When Zr2Pt2AlBi (space group I-42d) is calculated with r²SCAN (remark: signs depend on the cell's orientation), the electrons' part of the Pockels coefficient (r41) is -1.19 pm/V and the electrons' part of the Pockels coefficient (r63) is -1.20 pm/V. We ran HSE06 with spin–orbit coupling on trigonal CaAl$_2$Si$_2$ (space group P$\bar{3}$m1, #164) and found that its undoped conductivity over relaxation time (300 K) is 15 ×10¹⁸ per Ω m s, its undoped conductivity over relaxation time (600 K) is 20 ×10¹⁸ per Ω m s and its undoped conductivity over relaxation time (900 K) is 28 ×10¹⁸ per Ω m s. We ran rev-vdW-DF2 on tetragonal ZrTiPd (space group P4/nmm, #129) (-0.8% biaxial strain in the (001) plane) and found that its density of states within about 0.2 eV of the Fermi level is 0.897 states/eV per atom, its energy relative to the unstrained cell is 0.865 meV/atom and its mean in-plane stress, positive in tension is -0.581 GPa. We ran r²SCAN on cubic VIrSn (space group F$\bar{4}$3m, #216) and found that its elastic constant (C11) is 257 GPa, its elastic constant (C12) is 142 GPa and its elastic constant (C44) is 57.0 GPa. We ran r²SCAN on tetragonal ZnGaAlSe$_4$ (space group I$\bar{4}$, #82) and found that its mean phonon frequency (Zn) is 146 cm-1, its mean phonon frequency (Ga) is 175 cm-1, its mean phonon frequency (Al) is 309 cm-1 and its mean phonon frequency (Se) is 153 cm-1. We ran r²SCAN on tetragonal Ca$_3$Ag$_2$Si (space group P4/mmm, #123) and found that its calculated band gap is 0.00 eV. When Ca3Zr2O7 (space group Cmc21) is calculated with r²SCAN, the formation energy is -3.51 eV/atom. When orthorhombic La$_6$Zn$_2$Al (space group Immm, #71) is calculated with r²SCAN, the colour CIELAB (L*) is 85, the colour CIELAB (a*) is -1, the colour CIELAB (b*) is 3 and the colour CIELAB (C*) is 3. We ran r²SCAN on HfTiAl (space group P63/mmc) and found that its density of states within about 0.2 eV of the Fermi level is 0.970 states/eV per atom, its shear modulus (Hill average) is 61.92 GPa, its Young's modulus (Hill average) is 158.4 GPa, its elastic constant C11 is 205.5 GPa, its elastic constant C12 is 116.9 GPa and its elastic constant C13 is 43.63 GPa. When HfSnTaSe6 (space group R3) is calculated with HSE06+D3(BJ) (remark: doubtful: it includes the strain energy of another functional's geometry), the formation energy is -0.89 eV/atom. We ran r2SCAN+rVV10 on BaSc2Se4 (space group Pnma) and found that its calculated band gap is 1.26 eV. When valence-band holes in tetragonal ordered Mg$_{0.5}$Cd$_{0.5}$GeP$_2$ (space group I$\bar{4}$, #82) is calculated with r2SCAN with spin–orbit coupling, the highest power factor over relaxation time (300 K) is 15 ×10¹⁰ W/(m K² s), the highest power factor over relaxation time (600 K) is 45 ×10¹⁰ W/(m K² s) and the highest power factor over relaxation time (900 K) is 69 ×10¹⁰ W/(m K² s). When rhombohedral RbPrSe$_2$ (space group R$\bar{3}$m, #166) (+0.8% biaxial strain in the (10-10) plane) is calculated with PBEsol, the strain normal to the (10-10) plane is -0.240 %. When amorphous Hf57Mg43 oxide is calculated with r2SCAN+rVV10 (remark: a learned potential made the glass), the Cahill-Pohl minimum thermal conductivity at 300 K is 1.0 W/(m K), the Cahill-Pohl minimum thermal conductivity at high temperature is 1.1 W/(m K), the longitudinal speed of sound is 5.25 km/s and the transverse speed of sound is 2.74 km/s. As measured, SnO (P4/nmm) has a smallest direct gap of 2.5 eV and a band gap of 0.7 eV (indirect, approximate). We ran HSE06 on alpha-SnO and found that its calculated least direct gap is 2.58 eV and its calculated band gap with spin-orbit coupling is 0.27 eV. When monoclinic ordered Cd$_{0.25}$Hg$_{0.25}$Zn$_{0.5}$Te (space group Cm, #8) is calculated with SevenNet-0 (machine-learned potential), the transverse speed of sound in a polycrystal is 1.390 km/s and the elastic Debye temperature is 145.5 K. When triclinic C$_{16}$H$_6$AuCuF$_{10}$N$_2$ (space group P1, #1) is calculated with r2SCAN+rVV10, the electron effective mass is 1.30 m_e. When a Li$_\text{Sr}$ center in tetragonal ordered Ba$_{0.8}$Sr$_{0.2}$O (space group I4/m, #87) is calculated with HSE06, the transition level above valence band (+1/-1) is 0.62 eV and the transition level below conduction band (+1/-1) is 2.87 eV. When Ti2GaC (space group R3m) is calculated with r²SCAN, the bulk modulus is 148 GPa. We ran vdW-DF-cx on orthorhombic RhAu$_4$ (space group Immm, #71) and found that its volume is 16.7 Å³/atom. When monoclinic K$_2$PaUTe$_4$ (space group P2/m, #10) is calculated with r2SCAN+rVV10, the electrons per atom (filled shells, U 5f) is 3.1, the band centre from the Fermi level (filled shells, U 5f) is -0.87 eV, the electrons per atom (filled shells, Te 5s) is 1.7, the band centre from the Fermi level (filled shells, Te 5s) is -11.57 eV, the electrons per atom (filled shells, Te 5p) is 4.6 and the band centre from the Fermi level (filled shells, Te 5p) is -3.21 eV. We ran r2SCAN+rVV10 on monoclinic PtSe$_2$O$_5$ (space group C2/c, #15) and found that its hole mass (along c) is 0.34 m_e and its hole mass (along b) is 22 m_e. We ran r²SCAN on orthorhombic Cu$_2$ZnSiSe$_2$S$_2$ (space group Fmm2, #42) and found that its elastic constant (C11) is 128 GPa, its elastic constant (C12) is 39.8 GPa, its elastic constant (C13) is 64.4 GPa, its elastic constant (C22) is 143 GPa, its elastic constant (C23) is 63.5 GPa and its elastic constant (C33) is 108 GPa. When MnGaSe3 (space group Cmc21) is calculated with r2SCAN+rVV10 (remark: metallic, and in good metals electrons carry most of the heat), the bulk over shear modulus is 2.00, the longitudinal sound speed is 3.44 km/s, the transverse sound speed is 1.88 km/s, the mean sound speed is 2.10 km/s, the Debye temperature is 220 K and the minimum lattice thermal conductivity is 0.50 W/(m K). We ran r2SCAN+rVV10 on Rb2Ag2PdCl6 (space group C2/m) and found that its distance to the next valence band is 0.16 eV. When orthorhombic YFeO3 (space group Pnma) is calculated with RPBE, the static dielectric constant is 56.8. When a N$_\text{O}$ center in hexagonal InAlO$_3$ (space group P6$_3$/mmc, #194) (site 4f at 1/3 2/3 0.09) is calculated with r2SCAN with HSE06 band edges, the zero phonon line (electron capture at charge 0) is 2.13 eV, the relaxation energy (electron capture at charge 0) is 0.97 eV, the mean phonon energy (electron capture at charge 0) is 65 meV, the lower bound on the Huang Rhys factor (electron capture at charge 0) is 14.9, the classical barrier to nonradiative capture (electron capture at charge 0) is 0.35 eV and the emission peak if radiative (electron capture at charge 0) is 1.17 eV. We ran r²SCAN on the (001) orthorhombic Gd$_2$Ir$_3$Al$_9$ surface (space group Cmcm, #63) (terminated by Gd$_2$Al$_3$ over 2 Al) and found that its work function is 3.73 eV. We ran r²SCAN on the (010) monoclinic Ba$_8$RhPtAu$_2$ surface (space group P2/m, #10) (terminated by Ba$_2$Pt over Ba$_2$Au and, on the other side, terminated by Ba$_2$Au over Ba$_2$Rh) and found that its mean surface energy is 0.49 J/m² and its mean tensile surface stress averaged over directions is 0.2 N/m. We ran r²SCAN on triclinic Ni$_7$PtSi$_8$ (space group P$\bar{1}$, #2) and found that its bulk modulus is 182 GPa. When Li on Zn's site next to N on Se's site in zinc-blende ZnSe (space group F-43m) is calculated with HSE06 (remark: the host may rearrange around Li_Zn–N_Se(+1)), the transition level above valence band (+1/-1) is 0.16 eV and the transition level below conduction band (+1/-1) is 2.25 eV. When RbScGeCl₆ (space group No. 149) (under biaxial strain of -0.75% in the (101̄0) plane) is calculated with MACE-MPA-0 (machine-learned potential), the energy relative to the unstrained cell is 0.196 meV/atom and the mean in-plane stress, positive in tension is -0.128 GPa.